Calculated properties

calcite-type GaBO3 was studied in DFT (PBEsol), where its lowest optical phonon at the zone centre (negative if imaginary) equals 214.7 cm⁻¹, its mean lattice thermal conductivity at 300 K equals 16.28 W/(m K), its lattice thermal conductivity across the c axis at 300 K equals 16.07 W/(m K), its lattice thermal conductivity along the c axis at 300 K equals 16.70 W/(m K) and its mean lattice thermal conductivity at 300 K with a single isotope of each element equals 16.55 W/(m K).
Within r2SCAN meta-GGA, ordered Hf0.5Zr0.5N (space group #187) is found to have a lowest optical phonon at the zone centre (negative if imaginary) of 152.9 cm⁻¹, a resistivity from phonons at 300 K (in the basal plane) of 37.64 μΩ cm, a resistivity from phonons at 300 K (along c) of 10.29 μΩ cm, an electron-phonon coupling constant λ of 0.425 and an electrons' mean free path at 300 K of 7.747 nm.
Within PET-OMAD-S (machine-learned potential), TiSi2C3 (space group #119) is found to have a lowest optical phonon at the zone centre (negative if imaginary) of 205.4 cm⁻¹, a mean lattice thermal conductivity at 300 K of 113.7 W/(m K), a lattice thermal conductivity across the c axis at 300 K of 139.8 W/(m K) and a mean lattice thermal conductivity at 300 K with a single isotope of each element of 126.7 W/(m K).
B2 YZn (-3% [001] uniaxial strain) was studied in r2SCAN meta-GGA, where its lowest optical phonon at the zone centre (negative if imaginary) equals 149.9 cm⁻¹.
hexagonal NbB2 (+1% [11-20] uniaxial strain) was studied in PET-MAD-S 1.6 (machine-learned potential), where its lowest optical phonon at the zone centre (negative if imaginary) equals 391.2 cm⁻¹.
ordered Nb0.5Ta0.5N (space group #164) was studied in r2SCAN meta-GGA, where its lowest optical phonon at the zone centre (negative if imaginary) equals 175.1 cm⁻¹, its resistivity from phonons at 300 K (in the basal plane) equals 20.12 μΩ cm, its resistivity from phonons at 300 K (along c) equals 25.80 μΩ cm, its electron-phonon coupling constant λ equals 0.382 and its electrons' mean free path at 300 K equals 8.849 nm.
tetragonal BaO2 (space group I4/mmm) (+2.4% biaxial strain in the (001) plane, other dimensions held) was studied in DFT (PBEsol), where its lowest optical phonon at the zone centre (negative if imaginary) equals 94.56 cm⁻¹.
Within MACE-MPA-0 (machine-learned potential), HfW2TiSi8 (space group Amm2) (remark: doubtful: it relaxed to a cell whose proportions differ from the given one's by over 8%) is found to have a lowest optical phonon at the zone centre (negative if imaginary) of 65.81 cm⁻¹.